Computed values

crystal & space group & case & method & remark & defect formation energy at mid-gap [eV] \\
\hline
magnesium selenate (MgSeO$_{4}$) & #62 & lithium in an interstitial position ($\mathrm{Li_{i}}$), in equilibrium with the phases into which the crystal would decompose & r²SCAN with HSE06 band edges & further charges may be stable & 0.40 \\